Co4Ni3Pt in No. 51, neutral Pt-on-Co antisite defect (site 1 of 2), 32-site supercell
functional: PBEsol
density of states within about 0.4 eV of the Fermi energy: 1.143 states/eV per atom
DOS spin polarization near EF: -65.66 %
net magnetic moment of the simulation cell (spin only): 35.75 Bohr magnetons
largest on-site spin moment: 1.765 Bohr magnetons

TlSe-type In0.5Ga0.5Se in No. 140
functional: SCAN+rVV10
density of states within about 0.4 eV of the Fermi energy: 0.123 states/eV per atom

PtS6Se2W3 in No. 156, in the Zr3PtS6Se2 lattice
functional: rev-vdW-DF2
density of states within about 0.4 eV of the Fermi energy: 0.579 states/eV per atom

Ge5P6Sn in No. 8, at p = 1.5 GPa
functional: SCAN+rVV10
density of states within about 0.4 eV of the Fermi energy: 0.068 states/eV per atom

Al3Cu2Rh in No. 123, Pb replacing Al (next to 6 Al, 4 Cu and 4 Rh), 1 out of 12
functional: r2SCAN-L
density of states within about 0.4 eV of the Fermi energy: 0.353 states/eV per atom

CoN2Ti4Zn in No. 38
functional: HISS
density of states within about 0.4 eV of the Fermi energy: 0.370 states/eV per atom

D022 VAl3 in I4/mmm, Zr substituting for Al (site 1 of 2), 1 in 27
functional: LAK
remark: doubtful: the average over energy may be far from the value at the Fermi level itself, and can even change the other way
density of states within about 0.4 eV of the Fermi energy: 0.276 states/eV per atom

NbTa8 in I4/mmm
functional: r2SCAN+D3(BJ)
density of states within about 0.4 eV of the Fermi energy: 1.275 states/eV per atom

C15 Co2Ti in No. 227, Ga replacing Co, 25% Ga-doped
functional: MGGAC
remark: doubtful: the average over energy may be far from the value at the Fermi level itself, and can even change the other way
density of states within about 0.4 eV of the Fermi energy: 1.100 states/eV per atom

CCoLa in No. 131, neutral missing C atom, 24-site supercell
functional: PBEsol
remark: doubtful
density of states within about 0.4 eV of the Fermi energy: 0.794 states/eV per atom

211 MAX phase AlCTa2, Ti replacing Ta, 1 out of 16
functional: r2SCAN
density of states within about 0.4 eV of the Fermi energy: 0.289 states/eV per atom

Al3Ni2Ru2Ti in No. 38, Co replacing Ru, 25% Co-doped
functional: SOGGA11
density of states within about 0.4 eV of the Fermi energy: 0.533 states/eV per atom

AlGa6Mg in No. 123
functional: MS0
density of states within about 0.4 eV of the Fermi energy: 0.358 states/eV per atom

Ti4FeZn in P4/mmm, neutral Fe vacancy, 24-atom cell
functional: optB86b-vdW
density of states within about 0.4 eV of the Fermi energy: 0.905 states/eV per atom

Al2Cu5V in No. 47, neutral Cu-on-vanadium antisite defect, 32-site supercell
functional: r2SCAN+rVV10
density of states within about 0.4 eV of the Fermi energy: 0.315 states/eV per atom
DOS spin polarization near EF: 2.33 %
largest on-site spin moment: 2.053 Bohr magnetons

Fe5Ni4Si3 in No. 44
functional: r2SCAN
density of states within about 0.4 eV of the Fermi energy: 0.537 states/eV per atom
DOS spin polarization near EF: -32.39 %
largest on-site spin moment: 2.983 Bohr magnetons

Ba3O9Sn2Ta in No. 123, F replacing O (site 4 of 4), 1 out of 18
functional: HSE06
density of states within about 0.4 eV of the Fermi energy: 0.080 states/eV per atom

Au3BiInSb in No. 67, SL with (m, n) = (2, 2)
functional: PBEsol+D3(BJ)
density of states within about 0.4 eV of the Fermi energy: 0.457 states/eV per atom

AgGaSr2 in No. 123, neutral missing Ga atom, 32-site supercell
functional: r2SCAN
density of states within about 0.4 eV of the Fermi energy: 0.664 states/eV per atom

GaHf5Sb3 in No. 193
functional: r2SCAN+SOC
density of states within about 0.4 eV of the Fermi energy: 0.356 states/eV per atom

S4TaW in No. 160, SL with (m, n) = (1, 1)
functional: OFR2
density of states within about 0.4 eV of the Fermi energy: 0.342 states/eV per atom

La2RhIn8 in Cmmm
functional: r2SCAN
density of states within about 0.4 eV of the Fermi energy: 0.390 states/eV per atom

rock-salt HfN
functional: SCAN
density of states within about 0.4 eV of the Fermi energy: 0.289 states/eV per atom

Ge4La2Pd3Zn in No. 115, neutral missing Pd atom (4-fold site), 30-site supercell
functional: HSE06
density of states within about 0.4 eV of the Fermi energy: 0.334 states/eV per atom